| formula | theory | energy above the parent binary compounds [meV per atom] |
|---|---|---|
| 0.5 µm of In4AsP3, doped to 5e16 cm⁻³ | DFT (PBEsol) | 4.5 |